DFT results

[hybrid DFT (HSE06)] zincblende Si₀.₅Ge₀.₅, pair made of interstitial F and substitutional Ga on the Si site, ordered alloy (remark: Ga_Si–F_i can rearrange into a lower defect; F_i can rearrange into a lower defect): binding energy (positive if they attract) (Fermi level at the conduction band's bottom) = -0.36 eV
[hybrid DFT (HSE06)] InGaZnO₄ [No. 10], pair made of antisite Zn on the Ga sublattice and antisite Ga on the Zn sublattice, ordered alloy: binding energy (positive if they attract) (Ga_Zn(+1) + Zn_Ga(0) → Ga_Zn–Zn_Ga(+1)) = 0.10 eV, binding energy (positive if they attract) (Ga_Zn(+1) + Zn_Ga(-1) → Ga_Zn–Zn_Ga(0)) = 0.52 eV
[DFT (r2SCAN)] Cu2O [Pn-3m], N on O's site next to interstitial H: binding energy (positive if they attract) (N_O(-1) + H_i(+1) → N_O–H_i(0)) = 1.22 eV
[DFT (r2SCAN)] monoclinic Ga₂O₃, pair made of substitutional Si on the Ga site and substitutional Cl on the O site: binding energy (positive if they attract) (Cl_O(+1) + Si_Ga(+1) → Cl_O–Si_Ga(+2)) = -1.17 eV
[hybrid DFT (HSE06)] hexagonal La₂O₃, pair made of a missing O atom and substitutional Hf on the La site: binding energy (positive if they attract) (Fermi level at mid-gap) = 0.61 eV
[PBE0] α-quartz SiO₂, pair made of substitutional B on the Si site and substitutional B on the Si site: binding energy (positive if they attract) (B_Si(-1) + B_Si(0) → B_Si–B_Si(-1)) = 0.67 eV, binding energy (positive if they attract) (B_Si(-1) + B_Si(-1) → B_Si–B_Si(-2)) = -1.37 eV
[hybrid DFT (HSE06)] 4H-SiC, pair made of a missing Si atom and substitutional B on the Si site (remark: B_Si–v_Si(-4) may not be converged; B_Si–v_Si can rearrange into a lower defect; v_Si can rearrange into a lower defect): binding energy (positive if they attract) (B_Si(-1) + v_Si(-3) → B_Si–v_Si(-4)) = -0.85 eV
[hybrid DFT (HSE06)] diamond-cubic Ge [No. 227], pair made of interstitial H and Ga on a lattice site: binding energy (positive if they attract) (Fermi level at the valence band's top) = 0.69 eV, binding energy (positive if they attract) (Fermi level at mid-gap) = 0.69 eV, binding energy (positive if they attract) (Fermi level at the conduction band's bottom) = 0.09 eV, binding energy (positive if they attract) (between neutral defects) = 1.35 eV
[DFT (r2SCAN)] zincblende ZnSe [No. 216], pair made of a missing Zn atom and substitutional In on the Zn site: binding energy (positive if they attract) (In_Zn(+1) + v_Zn(-1) → In_Zn–v_Zn(0)) = 0.56 eV, binding energy (positive if they attract) (In_Zn(+1) + v_Zn(-2) → In_Zn–v_Zn(-1)) = 0.82 eV
[hybrid DFT (HSE06)] wurtzite GaN, pair made of a native N interstitial and substitutional Ge on the Ga site: binding energy (positive if they attract) (Fermi level at the valence band's top) = -1.02 eV, binding energy (positive if they attract) (Fermi level at mid-gap) = -0.22 eV, binding energy (positive if they attract) (Fermi level at the conduction band's bottom) = 0.97 eV, binding energy (positive if they attract) (between neutral defects) = 1.56 eV
[DFT (r2SCAN)] ordered Hf₀.₅Zr₀.₅O₂ [No. 7], pair made of substitutional Y on the Hf site and substitutional Mg on the Hf site, ordered alloy (remark: the host may rearrange around Mg_Hf–Y_Hf(+1); Mg_Hf–Y_Hf can rearrange into a lower defect; the host may rearrange around Mg_Hf(+1); a lower state of Mg_Hf(+1) may be missing): binding energy (positive if they attract) (Mg_Hf(+1) + Y_Hf(0) → Mg_Hf–Y_Hf(+1)) = 0.88 eV
[hybrid DFT (HSE06)] 2H-WS2 [P63/mmc], O on S's site next to interstitial H: binding energy (positive if they attract) (O_S(0) + H_i(+1) → O_S–H_i(+1)) = 0.81 eV, binding energy (positive if they attract) (O_S(0) + H_i(0) → O_S–H_i(0)) = 0.61 eV
[hybrid DFT (HSE06)] c-BN, pair made of interstitial H and substitutional O on the N site: binding energy (positive if they attract) (Fermi level at the valence band's top) = -0.64 eV, binding energy (positive if they attract) (Fermi level at mid-gap) = 0.21 eV, binding energy (positive if they attract) (Fermi level at the conduction band's bottom) = 1.54 eV, binding energy (positive if they attract) (between neutral defects) = 3.77 eV
[hybrid DFT (HSE06)] C [No. 227], pair made of Ge on a lattice site and B on a lattice site: binding energy (positive if they attract) (B_C(-1) + Ge_C(0) + 2 h⁺ → B_C–Ge_C(+1)) = 1.16 eV, binding energy (positive if they attract) (B_C(-1) + Ge_C(0) + h⁺ → B_C–Ge_C(0)) = 0.66 eV, binding energy (positive if they attract) (B_C(-1) + Ge_C(0) → B_C–Ge_C(-1)) = -0.92 eV
[DFT (r2SCAN)] monoclinic HfO₂, pair made of substitutional In on the Hf site and substitutional Ba on the Hf site (remark: the host may rearrange around Ba_Hf–In_Hf(-1); the host may rearrange around Ba_Hf(0)): binding energy (positive if they attract) (Ba_Hf(0) + In_Hf(-1) → Ba_Hf–In_Hf(-1)) = 0.87 eV
[hybrid DFT (HSE06)] CaF₂ [No. 225], pair made of interstitial H and a missing Ca atom (remark: the host may rearrange around v_Ca–H_i(+1); the host may rearrange around v_Ca(+1); a lower state of v_Ca(+1) may be missing): binding energy (positive if they attract) (Fermi level at the host's own trapped hole's level) = 0.63 eV